Task: estimate the DFT (r2SCAN) result for orthorhombic CsPbCl3 (Pnma).
Answer: total magnetic moment 0.00 μB per formula unit

Q: What does r2SCAN+rVV10 give for Cd₃SnTe₅ (P1)?
A: The total magnetic moment is 0.00 μB/formula unit.